DFT results

compound  space group  functional  result
HTlO₂  Pa-3  WC  unit cell volume 169.4 Å³; number of formula units Z 4
NaLa₂TlSe₂S₂  P2/m  WC  unit cell volume (Z = 1) 230.1 Å³; volume per atom 28.77 Å³
Hf₄C₃N  P4/mmm  GGA-PBEsol  unit cell volume (Z = 1) 96.29 Å³; volume per atom 12.04 Å³
MgZn₂HgSe₂Te₂  Pm  r2SCAN meta-GGA  unit cell volume (8 atoms) 225.4 Å³
Pb₄SnSe₂STe₂  Amm2  r2SCAN meta-GGA  unit cell volume (40 atoms) 1242 Å³
TaNO  C2/m  GGA-PBEsol  unit cell volume 321.5 Å³; number of atoms in the cell 24
ZrGa₂Al₆  C2/m  r2SCAN meta-GGA  unit cell volume (Z = 2) 304.6 Å³
Cs₃BiTe₄  Cmc2₁  GGA-PBE  unit cell volume (Z = 4) 1648 Å³
Th₂S₃  Pnma  PBE0  unit cell volume 464.4 Å³; number of atoms in the cell 20
CdZnW2O8  P2  PET-OMat-S (machine-learned potential)  unit cell volume (12 atoms) 149.2 Å³
LiFe6Ge6  P6/mmm  r2SCAN meta-GGA  unit cell volume (13 atoms) 176.7 Å³; volume per atom 13.59 Å³
BeB₂O₄  P2₁/m  r2SCAN meta-GGA  unit cell volume 99.82 Å³; number of formula units Z 2
NbPt₃  Pm-3m  r²SCAN+SOC  unit cell volume (4 atoms) 62.66 Å³
Pd2InSe3  P-3m1  r²SCAN+rVV10  unit cell volume 248.4 Å³; number of formula units Z 2; volume per atom 20.70 Å³
Li₃Al₂  R-3m  r²SCAN+D4  unit cell volume (hexagonal axes) 240.3 Å³; number of atoms in the cell 15
K₂NaGaH₆  Fm-3m  r2SCAN meta-GGA  unit cell volume (Z = 4) 523.6 Å³